compound & space group & case & theory & remark & result \\
\hline
Sc₄N₃H₃ & P3̄m1 & (022̄1) facet & r2SCAN & - & surface energy γ 1.03 J m⁻² \\
C₇H₈N₄O & P2₁ & - & rMGGAC & - & calculated E_g (direct) 4.146 eV \\
CoPd₇ & I4/mmm & - & r2SCAN & - & ω_p 5.53 eV; root-mean-square Fermi velocity 4.14 ×10⁵ m/s; minimum plasma energy ħω_p 4.78 eV; ω_p,max 5.87 eV \\
CaLu₂O₄ & Fd3̄m & - & r2SCAN & - & energy separation ΔE to the next valence band 0.00 eV \\
IGZO (InGaZnO₄) & P2/m & vacancy on the In sublattice paired with Mg at the Zn position (VIn–MgZn), chemically ordered alloy & HSE06 & the host may rearrange around Mg_Zn–v_In(0); Mg_Zn–v_In can rearrange into a lower defect & metastable ε(0/1-) − E_v 1.24 eV; metastable E_c − ε(0/1-) 1.75 eV \\
Tl₄Ta₂S₁₁ & P1̄ & (010) facet, terminated by S over Tl (out of TlS), S, S, S (out of TlS), Ta and S & r²SCAN+rVV10 & - & outward shift δz of outer S atoms with respect to mid-slab -0.02 Å \\
Hf2Ag & I4/mmm & dilute In solute & r2SCAN & it replaces Ag; with a chemical potential of -0.32 eV for the replaced atom & enthalpy of solution from the pure element -0.61 eV \\
K3AuC4N4 & R3c & - & PET-OMat-S (machine-learned potential) & - & cell volume per atom 20.9 Å³ per atom \\
Ba₃Cu₃Sc₄O₁₂ & I4/mcm & T = 300 K & r2SCAN & - & lattice heat conductivity 2.4 W/(m K); isotopically pure lattice thermal conductivity 2.4 W/(m K); lattice contribution to the thermal conductivity with 100 nm grains 1.9 W/(m K); lattice heat diffusivity 0.94 mm²/s; constant-volume heat capacity 2.50 MJ/(m³ K); heat-capacity-weighted anharmonic linewidth (% of frequency) 2.4 \\
LiSr₃AuO₆ & R3̄c & - & r2SCAN & - & enthalpy of formation -2.10 eV/atom \\
Ruddlesden–Popper Sr₃Ti₂O₇ & - & XPS Sr 3d signal, reference: strontium, in space group 225 & r2SCAN & - & electron binding energy with the valence band edge E_v taken as zero 131.26 eV; core-level shift -2.94 eV; initial-state contribution to the binding energy shift -4.48 eV; final-state contribution to the core-level shift 1.54 eV \\
Co₂PtNi₂Al₅ & P4mm & ordered, space group P4mm, 27% unlike pairs & mBEEF & - & density of states within about 0.4 eV of the Fermi energy 0.450 states/eV per atom \\